Computed values

rhombohedral Ba8Bi10O27 (space group #148)
functional: DFT (r2SCAN)
total spin moment: 0.00 μB per formula unit

BaSnSi3O9 (space group P-6c2)
functional: DFT (LDA)
net magnetic moment: 0.00 μB/formula unit

orthorhombic MnCo2B4 (space group #71)
functional: hybrid DFT (HSE06)
remark: other calculations of this phase find no net moment
total spin moment: 3.88 μB per formula unit

tetragonal Er2PdAg (space group #123)
functional: hybrid DFT (HSE06)
remark: another spin order may be lower
magnetic moment: 6.32 μB per formula unit

orthorhombic Na3Li2CrO4 (space group #31)
functional: PBE+U
remark: another spin order may be lower
magnetic moment: 3.0 μB per formula unit

CaMnO2Cl (space group C2/m)
functional: r2SCAN+U
magnetic moment: 0.00 μB per formula unit

Cs2KVCl6 (space group Fm-3m)
functional: MS2
remark: another spin order may be lower
total spin moment: 2.0 μB/formula unit

Na2MnSc2O5 (space group P3m1)
functional: DFT (r2SCAN)
M_tot per f.u.: 0.00 Bohr magnetons

rhombohedral BaCu2Al (space group #166)
functional: DFT (r2SCAN)
magnetic moment: 0.00 μB/formula unit

rhombohedral Ba2SrRe2O8 (space group #166)
functional: hybrid DFT (HSE06)
remark: not the ground state
total magnetic moment: 4.00 μB/formula unit

trigonal KMnPuCl6 (space group #163)
functional: r2SCAN+U+rVV10
total magnetic moment: 0.00 μB per formula unit

monoclinic Sr3Pd2O6 (space group #15)
functional: DFT (r2SCAN)
total spin moment: 0.00 μB/formula unit

orthorhombic LiBF4 (space group #63)
functional: DFT (r2SCAN)
magnetic moment: 0.00 μB/formula unit

BaW2O6(TeO3) (space group Pnma)
functional: DFT (r2SCAN)
net moment per formula unit: 0.00 μB

orthorhombic Hf3Zr4Ti (space group #25)
functional: DFT (r2SCAN)
M_tot per f.u.: 0.37 Bohr magnetons

Fe3Pd (space group R-3m)
functional: DFT (r2SCAN)
total magnetic moment: 9.0 μB/formula unit

ThNi5Be4Si4 (space group I4/mcm)
functional: DFT (r2SCAN)
total magnetic moment: 0.00 μB per formula unit

orthorhombic IrGe (space group #62)
functional: DFT (r2SCAN)
magnetic moment: 0.00 μB per formula unit

EuOs4Sb12 (space group Im-3)
functional: PBE+D3
M_tot per f.u.: 6.18 Bohr magnetons

triclinic MnSnF6 (space group #2)
functional: DFT (r2SCAN)
remark: not the ground state
total spin moment per formula unit: 5.00 μB

V7Te10 (space group P-1)
functional: r2SCAN+rVV10
magnetic moment: 15.1 μB/formula unit

Li2WO4(IV)
functional: DFT-PBE
total spin moment per formula unit: 0.00 μB

orthorhombic NaFeAsO4 (space group #62)
functional: DFT (LDA)
remark: not the ground state
total spin moment per formula unit: 4.02 μB

triclinic Mn3TiO6 (space group #1)
functional: r2SCAN+U
total spin moment per formula unit: 0.00 μB

monoclinic GdInGa2O6 (space group #8)
functional: DFT-PBE
remark: another spin order may be lower
total magnetic moment: 7.0 μB/formula unit

cubic Co4N (space group #215)
functional: revTPSS
remark: another spin order may be lower
magnetic moment: 4.63 μB/formula unit

monoclinic K3BS3 (space group #14)
functional: r2SCAN+rVV10
magnetic moment per formula unit: 0.00 μB

monoclinic C4H12CuN2O6 (space group #15)
functional: rVV10
remark: other calculations of this phase find no net moment
total spin moment: 1.0 μB per formula unit

hexagonal CoPd5 (space group #189)
functional: DFT (r2SCAN)
remark: doubtful: the run may have ended in a false, metastable or unconverged electronic or spin state
magnetic moment: 3.90 μB per formula unit

orthorhombic Ba2Fe13O22 (space group #64)
functional: N12-SX
remark: another spin order may be lower
total magnetic moment: 60.00 μB/formula unit

monoclinic NiPdGe2 (space group #11)
functional: DFT (r2SCAN)
total spin moment: 0.00 μB per formula unit

monoclinic BaSc2Zr2C3 (space group #11)
functional: DFT (r2SCAN)
magnetic moment per formula unit: 0.00 μB